Q: What does PBE give for SrFe3Sn6 (Cmcm)?
A: The unit cell volume is 885.6 Å³ and the number of atoms in the cell is 40.

Q: What does MACE-MPA-0 (machine-learned potential) give for CsGeSbBr6 (P312)?
A: The unit cell volume is 393.2 Å³ and the number of atoms in the cell is 9.